DFT results

HSE06 run on Cs₂ZnCdAs₂ [P4̄m2, no. 115] finished: unit cell volume (6 atoms) = 185.3 Å³
PBEsol run on Re2SiGe [P21] finished: unit cell volume = 112.4 Å³, number of formula units Z = 2
SevenNet-0 (machine-learned potential) run on CoNiP₂ [P3̄m1, no. 164] finished: unit cell volume = 47.83 Å³, number of formula units Z = 1
PBEsol run on LaRu₂Si [Cmcm, no. 63] finished: unit cell volume = 297.3 Å³, number of formula units Z = 4, volume per atom = 18.58 Å³
r2SCAN+rVV10 run on Ba₂As₂S₅ [Pca2₁, no. 29] finished: unit cell volume (Z = 8) = 1906 Å³
MACE-MPA-0 (machine-learned potential) run on La₂FeGe₄ [Amm2, no. 38] finished: unit cell volume (Z = 2) = 309.6 Å³, volume per atom = 22.11 Å³
r2SCAN+rVV10 run on BaSrI₃ [Cc, no. 9] finished: unit cell volume = 1671 Å³, number of formula units Z = 8
PET-MAD-S 1.6+D3(BJ) (machine-learned potential) run on AlSF [P3m1, no. 156] finished: unit cell volume (Z = 1) = 56.09 Å³
MACE-MPA-0+D3(BJ) (machine-learned potential) run on Hg₆BeS₂Se₅ [R3m, no. 160] finished: unit cell volume (hexagonal axes, Z = 3) = 1116 Å³, volume per atom = 26.58 Å³
WC run on AlB2-type yttrium diboride finished: unit cell volume (3 atoms) = 35.57 Å³
r2SCAN run on PmPd₆H [R3̄, no. 148] finished: unit cell volume (hexagonal axes, Z = 3) = 357.6 Å³, volume per atom = 14.90 Å³
HSEsol run on Mg₂SnS₄ [Pnma, no. 62] finished: unit cell volume (Z = 4) = 596.4 Å³
r2SCAN run on BaSrZr₂As₄O₁₆ [C2/m, no. 12] finished: unit cell volume = 746.1 Å³, number of atoms in the cell = 48, volume per atom = 15.54 Å³
PBEsol run on Pd2AgH2 [I4/mmm] finished: unit cell volume (Z = 2) = 100.9 Å³
LDA run on cubic mercury difluoride finished: unit cell volume = 162.8 Å³, number of formula units Z = 4
PBE run on PtCoSi₂ [P2₁/m, no. 11] finished: unit cell volume (8 atoms) = 108.1 Å³
r2SCAN run on CoSi2 [Cmce] finished: unit cell volume = 293.3 Å³, number of atoms in the cell = 24
r2SCAN run on Na₂YScSe₄ [R3̄m, no. 166] finished: unit cell volume (hexagonal axes, Z = 3) = 583.0 Å³
r2SCAN run on potassium orthomolybdate [Fd3̄m, no. 227] finished: unit cell volume = 977.2 Å³, number of formula units Z = 8
r2SCAN run on Ir₈O [R3̄m, no. 166] finished: unit cell volume (hexagonal axes) = 763.0 Å³, number of formula units Z = 6
PBEsol run on Hg2Ge [Fm-3m] finished: unit cell volume = 285.3 Å³, number of atoms in the cell = 12
HISS run on YHf2Al6 [P6/mmm] finished: unit cell volume (9 atoms) = 165.1 Å³
PBEsol run on Be₄SO₃ [P4̄3m, no. 215] finished: unit cell volume = 68.33 Å³, number of formula units Z = 1
PBE run on Li₂VScO₄ [P2/m, no. 10] finished: unit cell volume = 77.43 Å³, number of formula units Z = 1, volume per atom = 9.679 Å³
r2SCAN run on NaBa₄Lu₃H₆O₆ [R3̄c, no. 167] finished: unit cell volume (hexagonal axes) = 1886 Å³, number of atoms in the cell = 120
optB88-vdW run on spinel tritin tetranitride finished: unit cell volume = 763.3 Å³, number of formula units Z = 8, volume per atom = 13.63 Å³
HSEsol run on Ag₂InGaSeTe₃ [P1, no. 1] finished: unit cell volume = 238.0 Å³, number of atoms in the cell = 8
PET-OMat-S (machine-learned potential) run on Sn₃Si [P3m1, no. 156] finished: unit cell volume (4 atoms) = 129.2 Å³
r2SCAN run on CuAu-ordered Ga₂PAs [P4̄m2, no. 115] finished: unit cell volume = 85.82 Å³, number of formula units Z = 1
HSE06 run on NbCo₃Al₂ [P4/mmm, no. 123] finished: unit cell volume = 71.71 Å³, number of atoms in the cell = 6
SevenNet-l3i5 (machine-learned potential) run on NaLiMn₂S₄ [Pmm2, no. 25] (remark: not the ground state) finished: unit cell volume = 142.4 Å³, number of formula units Z = 1, volume per atom = 17.80 Å³
r2SCAN run on Sc₃RuGa₃Si₂ [P6̄2m, no. 189] finished: unit cell volume (Z = 1) = 152.0 Å³